Calculated properties

tetragonal ZnGd₂Si₂H (P4/mbm) / r2SCAN / unit cell volume (12 atoms) 206.4 Å³
HfZr3Sb2P2 (P3m1) / PET-OMAD-S (machine-learned potential) / unit cell volume 163.7 Å³ / number of atoms in the cell 8
tetragonal Cu₂NiRh₃ (P4mm) / PBEsol / unit cell volume 74.20 Å³ / number of formula units Z 1
cubic BaTiO3 (Pm-3m) / PBE / conventional cell volume (5 atoms) 65.97 Å³
rhombohedral ordered MgS₀.₅Te₀.₅ (R3̄m) / PBEsol / unit cell volume (hexagonal axes) 514.4 Å³ / number of atoms in the cell 24 / volume per atom 21.43 Å³
LaY2Co4In2 (C2/m) / PBEsol / unit cell volume (18 atoms) 344.7 Å³
orthorhombic Zn₆Rh₃Ta₂Hf (Cmm2) / PBEsol / unit cell volume 356.0 Å³ / number of atoms in the cell 24 / volume per atom 14.83 Å³
rhombohedral AcLa₄ (R3̄m) / r2SCAN+rVV10 / unit cell volume (hexagonal axes, Z = 3) 566.1 Å³
spinel cadmium dichromium tetraoxide (Fd3̄m) / r2SCAN / volume of the conventional unit cell (56 atoms) 637.8 Å³
cubic caesium hexachlorogermanate (Fm3̄m) / r2SCAN+rVV10 / unit cell volume (36 atoms) 1045 Å³ / volume per atom 29.02 Å³
hexagonal ZnCuY (P6̄2m) / PBEsol / cell volume (Z = 3) 162.0 Å³
orthorhombic SnTi₂O₆ (C222) / r2SCAN / unit cell volume (18 atoms) 376.8 Å³
B2 iron monosilicide / RPBE / unit cell volume 21.36 Å³ / number of formula units Z 1
orthorhombic CoY₂Lu (Pnma) / PBEsol / cell volume 383.0 Å³ / number of formula units Z 4
Ta3V3CN2 (P3m1) / PBEsol / cell volume V 107.4 Å³ / number of formula units Z 1 / volume per atom 11.93 Å³
tetragonal Be₄AcCsN₄ (P4/nbm) / r2SCAN+rVV10 / unit-cell volume 283.8 Å³ / number of atoms in the cell 20
orthorhombic GdCs₅O₄ (Pmmn) / r2SCAN / cell volume V (20 atoms) 582.8 Å³ / volume per atom 29.14 Å³
hexagonal Ir₂MnB (P6̄m2) / r2SCAN / conventional cell volume 49.84 Å³ / number of atoms in the cell 4
rhombohedral Cr₂BiLiO₈ (R3) / r2SCAN+rVV10 / cell volume (hexagonal axes, Z = 3) 544.3 Å³
orthorhombic CoScSi (Pnma) / LDA / conventional cell volume 165.8 Å³ / number of formula units Z 4 / volume per atom 13.82 Å³
cubic TlY₃ (Pm3̄m) / r2SCAN / unit-cell volume 115.7 Å³ / number of atoms in the cell 4
rhombohedral WZrHfC₂ (R3m) / PBEsol / unit cell volume (hexagonal axes, Z = 3) 201.5 Å³ / volume per atom 13.44 Å³
rhombohedral InNa₃I₆ (R3̄) / PBEsol / cell volume V (hexagonal axes, 30 atoms) 1116 Å³ / volume per atom 37.20 Å³
tetragonal Zn₂Mn₂As₂Te (I4̄m2) / r2SCAN+rVV10 / cell volume V 309.7 Å³ / number of atoms in the cell 14 / volume per atom 22.12 Å³